Calculated properties

| compound | space group | case | functional | result |
|---|---|---|---|---|
| BaCaPb | Pnma | electrons as charge carriers | HSE06 + SOC | highest power factor over relaxation time (300 K) 7.3 ×10¹⁰ W/(m K² s); highest power factor over relaxation time (600 K) 16 ×10¹⁰ W/(m K² s); highest power factor over relaxation time (900 K) 23 ×10¹⁰ W/(m K² s) |
| CsBrO<sub>3</sub> | R3m | electrons as charge carriers | r²SCAN + SOC | highest power factor over relaxation time (300 K) 6.7 ×10¹⁰ W/(m K² s); highest power factor over relaxation time (600 K) 24 ×10¹⁰ W/(m K² s); highest power factor over relaxation time (900 K) 45 ×10¹⁰ W/(m K² s) |
| cubic perovskite RbMgF<sub>3</sub> | Pm-3m | electrons as charge carriers | HSE06 + SOC | highest power factor over relaxation time (300 K) 2.9 ×10¹⁰ W/(m K² s); highest power factor over relaxation time (600 K) 8.0 ×10¹⁰ W/(m K² s); highest power factor over relaxation time (900 K) 15 ×10¹⁰ W/(m K² s) |
| ZnSnSbP | Cc | holes | HSE06 + SOC | highest power factor over relaxation time (with a coefficient of at least 100 microvolt per K, 300 K) 3.8 ×10¹⁰ W/(m K² s); highest power factor over relaxation time (with a coefficient of at least 100 microvolt per K, 600 K) 17 ×10¹⁰ W/(m K² s); highest power factor over relaxation time (with a coefficient of at least 100 microvolt per K, 900 K) 40 ×10¹⁰ W/(m K² s) |
| Bi<sub>2</sub>MoO<sub>6</sub> | Cmce | electrons as charge carriers | HSE06 + SOC | highest power factor over relaxation time (300 K) 7.1 ×10¹⁰ W/(m K² s); highest power factor over relaxation time (600 K) 14 ×10¹⁰ W/(m K² s); highest power factor over relaxation time (900 K) 20 ×10¹⁰ W/(m K² s) |
| Ba<sub>2</sub>SnSe<sub>2</sub>S<sub>2</sub> | P2<sub>1</sub>/m | electrons as charge carriers | HSE06 + SOC | highest power factor over relaxation time (with a coefficient of at least 100 microvolt per K, 300 K) 2.9 ×10¹⁰ W/(m K² s); highest power factor over relaxation time (with a coefficient of at least 100 microvolt per K, 600 K) 16 ×10¹⁰ W/(m K² s) |